r²SCAN+rVV10 predicts that PtLu2C (R-3m) has a magnetization M of 0.00 μB per atom. r2SCAN meta-GGA gives Mo4GaO6 (P4/mbm) a bandwidth of hyperbolic dispersion of 0.11 eV, a C* (CIE L*C*h) of 10, a L* value of 66, a CIE a* of 10, a color coordinate b* of 3 and a minimum ħω_p over polarizations of 1.58 eV. r2SCAN meta-GGA predicts that NdRuGe (P4/nmm) has an electronic density of states at the Fermi level N(E_F) of 0.79 per eV per atom. r²SCAN+U+rVV10 predicts that NiSnB2O6 (R-3) has a computed minimum direct band gap of 4.27 eV and a computed energy gap including spin-orbit interaction of 3.99 eV. r²SCAN+DMFT at 600 K with a fixed double counting gives Ni8CrV3 (Fmmm) (double counting: fixed, bands: r2scan, kelvin: 600) a magnetic-ion share of the DMFT DOS at the gap edge where that share is smaller (0 if gapless or if a wide band sets the gap) of 0.00 %. r²SCAN + spin-orbit coupling gives K2Ce2MnSe6 (C2/m) an orbital moment μ_L of Ce for b-axis magnetisation of -0.083 μ_B. r²SCAN+U predicts that UFeBa2O6 (Fm-3m) (at 300 K) has a phonon frequency below which 50% of the heat is carried for a grain size of 100 nm of 117 cm^-1 and a phonon frequency below which 90% of the heat is carried for a grain size of 100 nm of 314 cm^-1. r²SCAN with HSE06 band edges gives the 6H-SiC(000-1)/Re2P interface (remark: this method failed its lab check) an E_c − E_F at the interface of 1.34 eV and an E_F − E_v at the interface of 1.57 eV.